Cl$_{6}$Pb$_{2}$Pd (P2$_{1}$/c) by HSE06+D3 -> cell volume V 448.2 Å³, number of atoms in the cell 18, volume per atom 24.90 Å³
Co$_{2}$FeNi$_{6}$ (C2/m) by HSE06 -> unit-cell volume (Z = 2) 203.3 Å³, volume per atom 11.29 Å³